First-principles data

| formula | symmetry | theory | ħω_p (r2SCAN, incl. any SOC correction) [eV] |
|---|---|---|---|
| PtTl2 | I4/mcm | the bands' velocities (r2SCAN, with PBEsol's spin-orbit correction) | 4.49 |
| Sc2HfSe4 | Cmmm | the bands' velocities (r2SCAN, with PBEsol's spin-orbit correction) | 3.94 |